{"compound": "orthorhombic Sr3Ge5", "space_group": "Fdd2, no. 43", "method": "r2SCAN meta-GGA", "average QTAIM atomic volume of Sr [Å3]": 20.4, "average QTAIM atomic volume of Ge [Å3]": 31.0}
{"compound": "C22H16Cd2N6O8", "space_group": "P-1", "method": "r2SCAN+rVV10", "average QTAIM atomic volume of Cd [Å3]": 15.2, "average QTAIM atomic volume of C [Å3]": 8.5, "average QTAIM atomic volume of O [Å3]": 15.7, "average QTAIM atomic volume of N [Å3]": 14.0, "average QTAIM atomic volume of H [Å3]": 6.2}
{"compound": "monoclinic CaB2S3O13", "space_group": "P21/m, no. 11", "method": "r2SCAN meta-GGA", "average QTAIM atomic volume of Ca [Å3]": 12.4, "average QTAIM atomic volume of B [Å3]": 1.2, "average QTAIM atomic volume of S [Å3]": 3.4, "average QTAIM atomic volume of O [Å3]": 14.6}
{"compound": "Sc4BiP3", "space_group": "P63/mmc", "method": "r2SCAN meta-GGA", "average QTAIM atomic volume of Sc [Å3]": 11.1, "average QTAIM atomic volume of Bi [Å3]": 36.9, "average QTAIM atomic volume of P [Å3]": 27.8}
{"compound": "rhombohedral Li2CdMnF6", "space_group": "R3, no. 146", "method": "r2SCAN+U", "average QTAIM atomic volume of Li [Å3]": 2.9, "average QTAIM atomic volume of Cd [Å3]": 14.3, "average QTAIM atomic volume of Mn [Å3]": 10.4, "average QTAIM atomic volume of F [Å3]": 13.8}
{"compound": "monoclinic Cs3Ag2PuCl8", "space_group": "C2/m, no. 12", "method": "r2SCAN+U", "average QTAIM atomic volume of Cs [Å3]": 41.5, "average QTAIM atomic volume of Ag [Å3]": 26.0, "average QTAIM atomic volume of Pu [Å3]": 20.0, "average QTAIM atomic volume of Cl [Å3]": 35.9}
{"compound": "Pd2Pt3", "space_group": "I4/mmm", "method": "r2SCAN meta-GGA", "average QTAIM atomic volume of Pd [Å3]": 13.9, "average QTAIM atomic volume of Pt [Å3]": 16.0}
{"compound": "rhombohedral SrHfO3", "space_group": "R-3, no. 148", "method": "r2SCAN meta-GGA", "average QTAIM atomic volume of Sr [Å3]": 16.9, "average QTAIM atomic volume of Hf [Å3]": 10.3, "average QTAIM atomic volume of O [Å3]": 15.6}
{"compound": "rhombohedral CaYIn4O8", "space_group": "R3m, no. 160", "method": "r2SCAN meta-GGA", "average QTAIM atomic volume of Ca [Å3]": 13.7, "average QTAIM atomic volume of Y [Å3]": 12.3, "average QTAIM atomic volume of In [Å3]": 14.1, "average QTAIM atomic volume of O [Å3]": 15.3}
{"compound": "monoclinic Mg2AgZn6", "space_group": "C2/m, no. 12", "method": "r2SCAN meta-GGA", "average QTAIM atomic volume of Mg [Å3]": 6.8, "average QTAIM atomic volume of Ag [Å3]": 28.3, "average QTAIM atomic volume of Zn [Å3]": 17.3}
{"compound": "triclinic C19H15BiO4S", "space_group": "P-1, no. 2", "method": "r2SCAN+rVV10", "average QTAIM atomic volume of H [Å3]": 6.7, "average QTAIM atomic volume of C [Å3]": 11.1, "average QTAIM atomic volume of Bi [Å3]": 24.0, "average QTAIM atomic volume of O [Å3]": 15.8, "average QTAIM atomic volume of S [Å3]": 7.3}
{"compound": "tetragonal ZrAuGe2", "space_group": "P4/nmm, no. 129", "method": "r2SCAN meta-GGA", "average QTAIM atomic volume of Zr [Å3]": 14.5, "average QTAIM atomic volume of Au [Å3]": 19.1, "average QTAIM atomic volume of Ge [Å3]": 19.5}
{"compound": "monoclinic CsRbGeSe2S", "space_group": "C2/m, no. 12", "method": "r2SCAN+rVV10", "average QTAIM atomic volume of Cs [Å3]": 39.8, "average QTAIM atomic volume of Rb [Å3]": 29.2, "average QTAIM atomic volume of Ge [Å3]": 14.9, "average QTAIM atomic volume of Se [Å3]": 43.4, "average QTAIM atomic volume of S [Å3]": 33.9}
{"compound": "BaPbSi2O6", "space_group": "Cmcm", "method": "r2SCAN meta-GGA", "average QTAIM atomic volume of Ba [Å3]": 24.7, "average QTAIM atomic volume of Pb [Å3]": 27.3, "average QTAIM atomic volume of Si [Å3]": 2.8, "average QTAIM atomic volume of O [Å3]": 16.5}
{"compound": "monoclinic C12H9ClN4Pt", "space_group": "C2/c, no. 15", "method": "r2SCAN+rVV10", "average QTAIM atomic volume of Pt [Å3]": 21.6, "average QTAIM atomic volume of C [Å3]": 10.4, "average QTAIM atomic volume of N [Å3]": 10.4, "average QTAIM atomic volume of H [Å3]": 6.4, "average QTAIM atomic volume of Cl [Å3]": 36.1}
{"compound": "orthorhombic RbSm2Ag3Se5", "space_group": "Cmcm, no. 63", "method": "r2SCAN+rVV10", "average QTAIM atomic volume of Rb [Å3]": 27.8, "average QTAIM atomic volume of Ag [Å3]": 21.5, "average QTAIM atomic volume of Sm [Å3]": 18.2, "average QTAIM atomic volume of Se [Å3]": 31.4}
{"compound": "FrTa(AsO4)2", "space_group": "C2/m", "method": "r2SCAN meta-GGA", "average QTAIM atomic volume of Fr [Å3]": 42.1, "average QTAIM atomic volume of Ta [Å3]": 8.9, "average QTAIM atomic volume of As [Å3]": 8.1, "average QTAIM atomic volume of O [Å3]": 17.2}
{"compound": "monoclinic Pd5Se", "space_group": "C2/m, no. 12", "method": "r2SCAN meta-GGA", "average QTAIM atomic volume of Pd [Å3]": 15.4, "average QTAIM atomic volume of Se [Å3]": 15.3}
{"compound": "rhombohedral Cu3Ag", "space_group": "R-3m, no. 166", "method": "r2SCAN meta-GGA", "average QTAIM atomic volume of Cu [Å3]": 12.4, "average QTAIM atomic volume of Ag [Å3]": 15.2}
{"compound": "orthorhombic Sr5Si2P6", "space_group": "Pbam, no. 55", "method": "r2SCAN+rVV10", "average QTAIM atomic volume of Sr [Å3]": 19.0, "average QTAIM atomic volume of Si [Å3]": 12.3, "average QTAIM atomic volume of P [Å3]": 33.6}
{"compound": "monoclinic CaY2Cu4Ga2", "space_group": "C2/m, no. 12", "method": "r2SCAN meta-GGA", "average QTAIM atomic volume of Ca [Å3]": 14.8, "average QTAIM atomic volume of Y [Å3]": 17.2, "average QTAIM atomic volume of Cu [Å3]": 19.3, "average QTAIM atomic volume of Ga [Å3]": 22.6}
{"compound": "Ba2Ag2ZnO2Se2", "space_group": "Cmce", "method": "r2SCAN meta-GGA", "average QTAIM atomic volume of Ag [Å3]": 19.9, "average QTAIM atomic volume of Ba [Å3]": 24.2, "average QTAIM atomic volume of Zn [Å3]": 11.9, "average QTAIM atomic volume of O [Å3]": 14.2, "average QTAIM atomic volume of Se [Å3]": 28.4}
{"compound": "tetragonal Mn3Co4As", "space_group": "I4/mmm, no. 139", "method": "r2SCAN meta-GGA", "average QTAIM atomic volume of Mn [Å3]": 10.4, "average QTAIM atomic volume of Co [Å3]": 11.8, "average QTAIM atomic volume of As [Å3]": 14.6}
{"compound": "trigonal (NH4)2CrF6", "space_group": "P-3m1, no. 164", "method": "r2SCAN+U+rVV10", "average QTAIM atomic volume of N [Å3]": 13.6, "average QTAIM atomic volume of H [Å3]": 2.3, "average QTAIM atomic volume of Cr [Å3]": 6.3, "average QTAIM atomic volume of F [Å3]": 13.7}
{"compound": "monoclinic Na3GaS3", "space_group": "P21/c, no. 14", "method": "r2SCAN meta-GGA", "average QTAIM atomic volume of Na [Å3]": 9.9, "average QTAIM atomic volume of Ga [Å3]": 12.1, "average QTAIM atomic volume of S [Å3]": 38.2}
{"compound": "tetragonal PaAgSbN", "space_group": "P4/nmm, no. 129", "method": "r2SCAN meta-GGA", "average QTAIM atomic volume of Pa [Å3]": 18.8, "average QTAIM atomic volume of Ag [Å3]": 19.1, "average QTAIM atomic volume of Sb [Å3]": 28.5, "average QTAIM atomic volume of N [Å3]": 11.9}
{"compound": "C8H12HgN2S2", "space_group": "C2/c", "method": "r2SCAN+rVV10", "average QTAIM atomic volume of N [Å3]": 13.5, "average QTAIM atomic volume of H [Å3]": 5.6, "average QTAIM atomic volume of Hg [Å3]": 23.5, "average QTAIM atomic volume of C [Å3]": 10.1, "average QTAIM atomic volume of S [Å3]": 27.7}
{"compound": "RbTlHgBr4", "space_group": "P21/m", "method": "r2SCAN+rVV10", "average QTAIM atomic volume of Rb [Å3]": 28.6, "average QTAIM atomic volume of Tl [Å3]": 31.9, "average QTAIM atomic volume of Hg [Å3]": 25.2, "average QTAIM atomic volume of Br [Å3]": 39.4}
{"compound": "TlInS2-III", "space_group": "P63/mmc", "method": "r2SCAN meta-GGA", "average QTAIM atomic volume of Tl [Å3]": 28.8, "average QTAIM atomic volume of In [Å3]": 15.4, "average QTAIM atomic volume of S [Å3]": 26.3}
{"compound": "cubic BaCaAuSb", "space_group": "F-43m, no. 216", "method": "r2SCAN+rVV10", "average QTAIM atomic volume of Ba [Å3]": 26.1, "average QTAIM atomic volume of Ca [Å3]": 15.9, "average QTAIM atomic volume of Au [Å3]": 35.5, "average QTAIM atomic volume of Sb [Å3]": 43.9}
{"compound": "Sr2PtAu", "space_group": "P21/m", "method": "r2SCAN meta-GGA", "average QTAIM atomic volume of Sr [Å3]": 20.1, "average QTAIM atomic volume of Pt [Å3]": 36.1, "average QTAIM atomic volume of Au [Å3]": 34.8}
{"compound": "trigonal HfNbMn4", "space_group": "P-3m1, no. 164", "method": "r2SCAN meta-GGA", "average QTAIM atomic volume of Hf [Å3]": 15.2, "average QTAIM atomic volume of Nb [Å3]": 17.0, "average QTAIM atomic volume of Mn [Å3]": 14.8}